Computed values

DFT-r2SCAN run on HfZr2N (R-3m) finished: energy above hull = 83 meV/atom, cohesive energy = 6.59 eV/atom, states at Fermi level = 0.91 per eV per atom, unenhanced Sommerfeld coefficient = 8.60 mJ/(mol K²), density = 8.72 g/cm³, formation energy with spin-orbit coupling = -0.965 eV/atom
r²SCAN+rVV10 run on La5GeBi2 (Pbam) finished: energy above hull = 22 meV/atom, cohesive energy = 4.76 eV/atom, states at Fermi level = 0.91 per eV per atom, unenhanced Sommerfeld coefficient = 17.12 mJ/(mol K²), density = 7.44 g/cm³, formation energy with spin-orbit coupling = -0.959 eV/atom
DFT-PBEsol run on BeCdSeTe (I2_12_12_1) finished: lowest optical phonon at the zone centre (negative if imaginary) = 50.65 cm⁻¹, mean linear thermal expansion coefficient at 300 K = 6.851 10⁻⁶/K, mean Grüneisen parameter at 300 K = 0.753, heat capacity at constant pressure at 300 K = 90.08 J/(mol K), entropy at 298.15 K = 139.76 J/(mol K)
PBEsol+DMFT run on V5CuFe4 (P4/mmm) finished: electronic heat capacity coefficient γ = 50.64 mJ/(mol K²)
r²SCAN+rVV10 run on K2TlTe2 (Ibam) finished: energy above hull = 65 meV/atom, cohesive energy = 2.66 eV/atom, states at Fermi level = 0.36 per eV per atom, unenhanced Sommerfeld coefficient = 4.20 mJ/(mol K²), density = 4.48 g/cm³, formation energy with spin-orbit coupling = -0.810 eV/atom
PBEsol+DMFT run on PtNi6Zn2 (C2/m), (100) facet, 7.6 Å slab finished: electronic heat capacity coefficient γ = 162.18 mJ/(mol K²)
DFT-r2SCAN run on Ho2Be2SiO7 (P-42_1m) finished: vibrational entropy (50 K) = 11 J/(mol K), vibrational entropy (100 K) = 41 J/(mol K), vibrational entropy (200 K) = 112 J/(mol K), vibrational entropy (298 K) = 179 J/(mol K), vibrational entropy (600 K) = 341 J/(mol K), vibrational entropy (1000 K) = 481 J/(mol K)
DFT-r2SCAN run on CoPt5 (Amm2) finished: energy above hull = 74 meV/atom, cohesive energy = 5.55 eV/atom, states at Fermi level = 0.84 per eV per atom, unenhanced Sommerfeld coefficient = 11.94 mJ/(mol K²), density = 19.14 g/cm³, formation energy with spin-orbit coupling = -0.011 eV/atom
DFT-r2SCAN run on LaCu3Al5 (Cmcm) finished: energy above hull = 51 meV/atom, cohesive energy = 4.09 eV/atom, states at Fermi level = 0.21 per eV per atom, unenhanced Sommerfeld coefficient = 4.41 mJ/(mol K²), density = 4.97 g/cm³
PBEsol+DMFT run on RePd2Co (I4/mmm), on the lattice of MnPd2Co finished: electronic heat capacity coefficient γ = 11.780 mJ/(mol K²)
DFT-r2SCAN run on CrB-type SrGe finished: vibrational entropy (50 K) = 10.2 J/(mol K), vibrational entropy (100 K) = 31.6 J/(mol K), vibrational entropy (200 K) = 61.8 J/(mol K), vibrational entropy (298 K) = 80.8 J/(mol K), vibrational entropy (600 K) = 115.2 J/(mol K), vibrational entropy (1000 K) = 140.4 J/(mol K)
r²SCAN+rVV10 run on amorphous Hf56Al35Si9 oxynitride with 30% N (remark: a learned potential made the glass) finished: vibrational entropy at 300 K = 2.09 k_B per atom, zero-point energy = 79.0 meV/atom
DFT-r2SCAN run on Au2AgIn (I4/mmm) finished: energy above hull = 33 meV/atom, cohesive energy = 3.17 eV/atom, states at Fermi level = 0.27 per eV per atom, unenhanced Sommerfeld coefficient = 2.52 mJ/(mol K²), density = 13.9 g/cm³, formation energy with spin-orbit coupling = -0.143 eV/atom
DFT-r2SCAN run on ScCrAl5 (P4/mmm) finished: energy above hull = 109 meV/atom, cohesive energy = 3.89 eV/atom, states at Fermi level = 0.37 per eV per atom, unenhanced Sommerfeld coefficient = 6.16 mJ/(mol K²), density = 3.16 g/cm³
DFT-r2SCAN run on La8FeRh2 (C2/m) finished: energy above hull = 142 meV/atom, cohesive energy = 4.48 eV/atom, states at Fermi level = 0.92 per eV per atom, unenhanced Sommerfeld coefficient = 23.8 mJ/(mol K²), density = 6.32 g/cm³
DFT-r2SCAN run on Ag5Al4 (P-1) finished: energy above hull = 21 meV/atom, cohesive energy = 3.22 eV/atom, states at Fermi level = 0.19 per eV per atom, unenhanced Sommerfeld coefficient = 4.05 mJ/(mol K²), density = 7.28 g/cm³
DFT-r2SCAN run on melt-quenched amorphous Ni76Ta10P14 (remark: a learned potential made the glass) finished: vibrational entropy at 300 K = 3.61 k_B per atom, zero-point energy = 38.0 meV/atom
DFT-r2SCAN run on Hf8N5 (P-4m2) finished: energy above hull = 76 meV/atom, cohesive energy = 7.23 eV/atom, states at Fermi level = 0.43 per eV per atom, unenhanced Sommerfeld coefficient = 13.3 mJ/(mol K²), density = 13.42 g/cm³, formation energy with spin-orbit coupling = -1.475 eV/atom
DFT-r2SCAN run on Zr3Co2NiAl3 (P-62m) finished: energy above hull = 0.0 meV/atom, cohesive energy = 5.25 eV/atom, states at Fermi level = 0.52 per eV per atom, unenhanced Sommerfeld coefficient = 11.07 mJ/(mol K²), density = 6.23 g/cm³
DFT-r2SCAN run on Zr2Mn7 (Cm) finished: energy above hull = 69 meV/atom, cohesive energy = 3.82 eV/atom, states at Fermi level = 0.58 per eV per atom, unenhanced Sommerfeld coefficient = 12.33 mJ/(mol K²), density = 6.47 g/cm³
PBEsol+DMFT run on Mo2O3 (R-3c) finished: electronic heat capacity coefficient γ = 1.220 mJ/(mol K²)
DFT-r2SCAN run on La2Ir4SnAs3 (P-4m2) finished: energy above hull = 77 meV/atom, cohesive energy = 5.61 eV/atom, states at Fermi level = 0.56 per eV per atom, unenhanced Sommerfeld coefficient = 13.1 mJ/(mol K²), density = 11.92 g/cm³, formation energy with spin-orbit coupling = -0.779 eV/atom
PET-OMAD-S (machine-learned potential) run on CdBe2S3 (I-4m2) finished: lowest optical phonon at the zone centre (negative if imaginary) = 85.62 cm⁻¹, mean linear thermal expansion coefficient at 300 K = 6.424 10⁻⁶/K, mean Grüneisen parameter at 300 K = 0.781, heat capacity at constant pressure at 300 K = 121.56 J/(mol K), entropy at 298.15 K = 134.04 J/(mol K)
DFT-r2SCAN run on Nb5W4 (I4/mmm) finished: energy above hull = 14 meV/atom, cohesive energy = 7.15 eV/atom, states at Fermi level = 0.70 per eV per atom, unenhanced Sommerfeld coefficient = 14.85 mJ/(mol K²), density = 13.06 g/cm³, formation energy with spin-orbit coupling = -0.027 eV/atom